First-principles data

[r²SCAN+U] RbV2MoO8 (P-1, No. 2): Neel temperature = 20 K, mean-field transition temperature T_MF = 50 K, paramagnetic Curie–Weiss temperature = -5.8 K, bandwidth of spin-wave excitations = 37 meV, largest spin-wave velocity = 14 km s⁻¹
[r²SCAN+U] NaSr3FeO6 (R-3c, No. 167): Neel temperature = 14 K, mean-field transition temperature T_MF = 18 K, paramagnetic Curie–Weiss temperature = -6.6 K, bandwidth of spin-wave excitations = 4.1 meV, largest spin-wave velocity = 1.6 km s⁻¹, minimum spin-wave velocity = 1.2 km s⁻¹
[r²SCAN+U] SrVO3 (I4/mcm, No. 140): Neel temperature = 123 K, mean-field transition temperature T_MF = 171 K, paramagnetic Curie–Weiss temperature = 39 K, bandwidth of spin-wave excitations = 143 meV, largest spin-wave velocity = 26 km s⁻¹, minimum spin-wave velocity = 20 km s⁻¹
[DFT (r2SCAN)] Pd2VAl (P4/mmm, No. 123): Neel temperature = 542 K, mean-field transition temperature T_MF = 798 K, paramagnetic Curie–Weiss temperature = -950 K, bandwidth of spin-wave excitations = 216 meV, largest spin-wave velocity = 73 km s⁻¹, minimum spin-wave velocity = 58 km s⁻¹
[DFT (r2SCAN)] Na5CoO2Se (P4/mmm, No. 123): Neel temperature = 11 K, mean-field transition temperature T_MF = 29 K, paramagnetic Curie–Weiss temperature = -37 K, bandwidth of spin-wave excitations = 7.5 meV, largest spin-wave velocity = 3.7 km s⁻¹
[r²SCAN+U+rVV10] CoTeO4 (P2/m, No. 10): Neel temperature = 23 K, mean-field transition temperature T_MF = 42 K, paramagnetic Curie–Weiss temperature = 7.6 K, bandwidth of spin-wave excitations = 13 meV, largest spin-wave velocity = 2.4 km s⁻¹, minimum spin-wave velocity = 0.39 km s⁻¹
[r²SCAN+U] NiGeF6 (R-3, No. 148): Neel temperature = 1.8 K, mean-field transition temperature T_MF = 3.0 K, paramagnetic Curie–Weiss temperature = -4.4 K, bandwidth of spin-wave excitations = 0.96 meV, largest spin-wave velocity = 0.64 km s⁻¹, minimum spin-wave velocity = 0.17 km s⁻¹
[r²SCAN+U] FeTiAsO6 (P-31c, No. 163): Neel temperature = 48 K, mean-field transition temperature T_MF = 66 K, paramagnetic Curie–Weiss temperature = -71 K
[r²SCAN+U] MnVF4 (P21/c, No. 14): Neel temperature = 31 K, mean-field transition temperature T_MF = 45 K, paramagnetic Curie–Weiss temperature = -38 K, bandwidth of spin-wave excitations = 6.0 meV, largest spin-wave velocity = 1.3 km s⁻¹, minimum spin-wave velocity = 1.0 km s⁻¹
[DFT (r2SCAN)] YCo2RhB2 (Cmmm, No. 65): Neel temperature = 231 K, mean-field transition temperature T_MF = 376 K, bandwidth of spin-wave excitations = 628 meV, largest spin-wave velocity = 100 km s⁻¹
[r²SCAN+U] PdCrSbO6 (P42nm, No. 102): Neel temperature = 11 K, mean-field transition temperature T_MF = 16 K, paramagnetic Curie–Weiss temperature = -21 K, bandwidth of spin-wave excitations = 3.4 meV, largest spin-wave velocity = 1.3 km s⁻¹
[r²SCAN+U] ZnCoO(PO4) (P-1, No. 2): Neel temperature = 15 K, mean-field transition temperature T_MF = 31 K, paramagnetic Curie–Weiss temperature = 11 K, bandwidth of spin-wave excitations = 14 meV, largest spin-wave velocity = 0.86 km s⁻¹, minimum spin-wave velocity = 0.35 km s⁻¹
[r²SCAN+U] NbVO4 (Cmm2, No. 35): Neel temperature = 43 K, mean-field transition temperature T_MF = 63 K, paramagnetic Curie–Weiss temperature = 19 K, bandwidth of spin-wave excitations = 26 meV, largest spin-wave velocity = 6.0 km s⁻¹, minimum spin-wave velocity = 1.5 km s⁻¹
[r²SCAN+U+rVV10] (NH4)2Cu3(PO3F)4 (P21/c, No. 14): Neel temperature = 3.9 K, mean-field transition temperature T_MF = 16 K, paramagnetic Curie–Weiss temperature = -14 K, bandwidth of spin-wave excitations = 7.7 meV, largest spin-wave velocity = 2.5 km s⁻¹
[r²SCAN+U] Ba2CoTeO6 (Fm-3m, No. 225): Neel temperature = 18 K, mean-field transition temperature T_MF = 43 K, paramagnetic Curie–Weiss temperature = -113 K, bandwidth of spin-wave excitations = 14 meV, largest spin-wave velocity = 8.6 km s⁻¹
[r²SCAN+U+rVV10] CsCoMnCl6 (C2, No. 5): Neel temperature = 4.3 K, mean-field transition temperature T_MF = 24 K, paramagnetic Curie–Weiss temperature = -3.9 K, bandwidth of spin-wave excitations = 3.3 meV, largest spin-wave velocity = 0.67 km s⁻¹
[r²SCAN+rVV10] KNa2MnS4 (I-42m, No. 121): Neel temperature = 27 K, mean-field transition temperature T_MF = 36 K, paramagnetic Curie–Weiss temperature = -46 K, bandwidth of spin-wave excitations = 11 meV, largest spin-wave velocity = 6.4 km s⁻¹, minimum spin-wave velocity = 5.0 km s⁻¹
[r²SCAN+U] chiolite-type Na5Cr3F14: Neel temperature = 1.7 K, mean-field transition temperature T_MF = 5.4 K, paramagnetic Curie–Weiss temperature = -2.7 K, bandwidth of spin-wave excitations = 1.2 meV [observed: Na5Cr3F14 (chiolite type): Curie-Weiss temperature = -32 K]
[r²SCAN+U] CrTaO4 (P21/c, No. 14): Neel temperature = 35 K, mean-field transition temperature T_MF = 47 K, paramagnetic Curie–Weiss temperature = 22 K, bandwidth of spin-wave excitations = 14 meV, largest spin-wave velocity = 1.7 km s⁻¹
[DFT (r2SCAN)] K4IrO5 (I4, No. 79): Neel temperature = 16 K, mean-field transition temperature T_MF = 24 K, paramagnetic Curie–Weiss temperature = -43 K, bandwidth of spin-wave excitations = 5.3 meV, largest spin-wave velocity = 3.2 km s⁻¹, minimum spin-wave velocity = 0.92 km s⁻¹
[r²SCAN+U] NiP2O6 (C2/c, No. 15): Neel temperature = 14 K, mean-field transition temperature T_MF = 20 K, paramagnetic Curie–Weiss temperature = 0.75 K, bandwidth of spin-wave excitations = 7.8 meV, largest spin-wave velocity = 1.8 km s⁻¹, minimum spin-wave velocity = 0.95 km s⁻¹
[r²SCAN+U] Ba3Sn2VO9 (C2/m, No. 12): Neel temperature = 0.78 K, mean-field transition temperature T_MF = 5.1 K, paramagnetic Curie–Weiss temperature = -4.6 K
[r²SCAN+U] CsMnPO3F3 (C2221): Neel temperature = 14 K, mean-field transition temperature T_MF = 30 K, paramagnetic Curie–Weiss temperature = 22 K, bandwidth of spin-wave excitations = 7.2 meV, largest spin-wave velocity = 0.55 km s⁻¹, minimum spin-wave velocity = 0.36 km s⁻¹
[r²SCAN+U] monoclinic FePO4·2H2O: Neel temperature = 6.0 K, mean-field transition temperature T_MF = 17 K, paramagnetic Curie–Weiss temperature = -44 K, bandwidth of spin-wave excitations = 3.1 meV, largest spin-wave velocity = 1.1 km s⁻¹